{"compound": "Ag₂CdSiS₄", "space_group": "I-42m", "method": "HSEsol", "total magnetic moment per atom [μB/atom]": 0.0}
{"compound": "Sc₅Ti", "space_group": "Cmmm", "method": "DFT-r2SCAN", "total magnetic moment per atom [μB/atom]": 0.3}
{"compound": "mawsonite Cu₆Fe₂SnS₈", "system": "(001) in-plane biaxial strain of +3%", "method": "DFT-r2SCAN", "remark": "not the ground state", "total magnetic moment per atom [μB/atom]": 0.4}
{"compound": "Au2SbSe3", "space_group": "P1", "method": "r2SCAN+rVV10", "total magnetic moment per atom [μB/atom]": 0.0}